DFT results

Calculations on GdMn2Si2 [I4/mmm] with PET-OMat-S (machine-learned potential) yield a cell volume V of 157.5 Å³ and a number of atoms in the cell of 10.
Calculations on BaMgGe [P4/nmm] with r²SCAN+rVV10 yield a cell volume V of 169.7 Å³ and a number of atoms in the cell of 6.
With rVV10, we obtain for ScTlTe3 [Cmc21] a volume of the unit cell (Z = 4) of 682.5 Å³.
With DFT (r2SCAN), we obtain for MgZr3Ir2NiIn2 [Amm2] a conventional cell volume of 329.5 Å³ and a number of formula units Z of 2.
Calculations on Ta2NbC3 [Immm] with PET-OMAD-S (machine-learned potential) yield a conventional cell volume of 131.7 Å³ and a number of atoms in the cell of 12.
Calculations on NaSrSb [Pnma] with r²SCAN+rVV10 yield a volume of the conventional unit cell of 378.7 Å³, a number of formula units Z of 4 and a volume per atom of 31.56 Å³.
With PET-OMAD-S (machine-learned potential), we obtain for NbO2 [C2/m] (remark: doubtful: it relaxed to a cell whose proportions differ from the given one's by over 8%) a volume of the unit cell (24 atoms) of 312.7 Å³ and a volume per atom of 13.03 Å³.
With DFT (PBEsol), we obtain for Y2PTe [R-3m] a cell volume V (hexagonal axes) of 299.0 Å³ and a number of atoms in the cell of 12.